crystal & space group & method & remark & result \\
\hline
orthorhombic VNi$_2$Zn & Cmmm, No. 65 & MS-PBEl & - & cell volume (8 atoms) 92.98 Å³ \\
Zn3Pb3Se5Te & P3m1 & PET-OMAD-S (machine-learned potential) & - & conventional cell volume 356.1 Å³; number of atoms in the cell 12 \\
K2CdO2 & I4/mmm & MACE-MPA-0 (machine-learned potential) & - & unit cell volume 228.7 Å³; number of formula units Z 2; volume per atom 22.87 Å³ \\
zinc-blende beryllium telluride & - & revPBE+D3 & - & unit cell volume 170.3 Å³; number of atoms in the cell 8; volume per atom 21.29 Å³ \\
Na15Zr8O24F & Cm & hybrid DFT (HSE06) & - & unit cell volume 1218 Å³; number of formula units Z 2; volume per atom 12.69 Å³ \\
monoclinic La$_6$Ge$_2$C & P2$_1$/c, No. 14 & DFT (r2SCAN) & - & cell volume (Z = 2) 551.0 Å³ \\
monoclinic ordered Sn$_{0.25}$Ge$_{0.75}$Se$_{0.75}$Te$_{0.25}$ & Pm, No. 6 & rev-vdW-DF2 & - & cell volume 204.9 Å³; number of atoms in the cell 8 \\
orthorhombic CoCuAl & Imma, No. 74 & DFT-PBEsol & - & cell volume (Z = 4) 146.3 Å³ \\
tetragonal SrMgZnSn$_2$ & P4/nmm, No. 129 & DFT (r2SCAN) & - & cell volume 260.2 Å³; number of atoms in the cell 10 \\
MgCu2-type SrAl$_2$ & - & DFT-PBE & - & unit-cell volume 569.0 Å³; number of atoms in the cell 24 \\
monoclinic CdNiF$_5$ & C2/c, No. 15 & hybrid DFT (HSE06) & - & cell volume V 369.0 Å³; number of atoms in the cell 28; volume per atom 13.18 Å³ \\
rhombohedral IrNi$_3$Si$_4$ & R3, No. 146 & DFT-PBE & - & volume of the conventional unit cell (hexagonal axes, Z = 3) 289.9 Å³ \\
triclinic ordered BaCu$_2$SnSe$_{0.5}$S$_{2.5}$Te & P1, No. 1 & DFT-PBEsol & - & conventional cell volume (16 atoms) 401.3 Å³ \\
rhombohedral Hg$_2$AsI & R3m, No. 160 & DFT (LDA) & - & unit cell volume (hexagonal axes, 12 atoms) 378.3 Å³; volume per atom 31.52 Å³ \\
monoclinic ordered Rb$_{0.5}$Na$_{0.5}$AgSeTe$_2$ & C2, No. 5 & PET-OMat-S (machine-learned potential) & - & cell volume V 661.1 Å³; number of atoms in the cell 20; volume per atom 33.05 Å³ \\
monoclinic Sn$_2$HfGeP$_4$ & Cm, No. 8 & DFT (r2SCAN) & - & volume of the conventional unit cell (16 atoms) 421.0 Å³ \\
monoclinic Ti$_2$VSn$_2$S$_{10}$ & C2/m, No. 12 & rVV10 & - & unit cell volume (30 atoms) 631.7 Å³ \\
tetragonal CaLaRu$_2$Sn$_2$ & P4mm, No. 99 & DFT (LDA) & - & conventional cell volume 139.1 Å³; number of formula units Z 1 \\
tetragonal RuPd$_2$NiGe$_2$ & P$\bar{4}$m2, No. 115 & DFT (r2SCAN) & - & volume of the unit cell (6 atoms) 86.39 Å³ \\
tetragonal BaPbRu$_2$O$_6$ & I$\bar{4}$2m, No. 121 & DFT-PBEsol & - & cell volume V (20 atoms) 247.5 Å³; volume per atom 12.37 Å³ \\
cubic ordered ZnSe$_{0.25}$S$_{0.75}$ & P$\bar{4}$3m, No. 215 & DFT-PBEsol & - & cell volume V (8 atoms) 160.0 Å³ \\
LiTaO3 & Cmcm & PET-MAD-S 1.6 (machine-learned potential) & - & volume of the unit cell (20 atoms) 275.8 Å³; volume per atom 13.79 Å³ \\
monoclinic Ca$_{16}$AgSi$_7$O$_{32}$ & Cm, No. 8 & DFT (r2SCAN) & - & conventional cell volume 1559 Å³; number of atoms in the cell 112 \\
L12 TaIr$_3$ & Pm$\bar{3}$m, No. 221 & SevenNet-0 (machine-learned potential) & - & cell volume V 60.62 Å³; number of formula units Z 1 \\
monoclinic Cs$_2$Ag$_3$I$_2$Br$_3$ & C2/m, No. 12 & DFT-PBEsol & doubtful: it relaxed to a cell whose proportions differ from the given one's by over 8% & conventional cell volume (20 atoms) 679.0 Å³ \\
tetragonal KNaSr$_2$Ir$_6$Si$_6$ & P4mm, No. 99 & r2SCAN+rVV10 & - & unit-cell volume 304.0 Å³; number of formula units Z 1 \\
monoclinic AlBN$_2$ & Cm, No. 8 & rev-vdW-DF2 & - & unit cell volume 72.46 Å³; number of atoms in the cell 8 \\
tetragonal Te$_3$SeO$_{12}$ & P4/m, No. 83 & DFT (r2SCAN) & - & volume of the unit cell (Z = 1) 194.8 Å³ \\
orthorhombic Cu$_5$GaO$_3$S & Cmc2$_1$, No. 36 & r2SCAN+rVV10 & - & cell volume 507.6 Å³; number of atoms in the cell 40 \\
trigonal CsGeSbI$_6$ & P$\bar{3}$1m, No. 162 & hybrid DFT (HSE06) & - & volume of the unit cell 882.2 Å³; number of atoms in the cell 18; volume per atom 49.01 Å³ \\
TaRu5Ga4 & P4/mmm & DFT (r2SCAN) & - & cell volume V (Z = 1) 139.9 Å³; volume per atom 13.99 Å³ \\
rhombohedral Sc$_8$AsP$_3$Se$_4$ & R$\bar{3}$m, No. 166 & SevenNet-0 (machine-learned potential) & - & volume of the conventional unit cell (hexagonal axes) 966.0 Å³; number of atoms in the cell 48 \\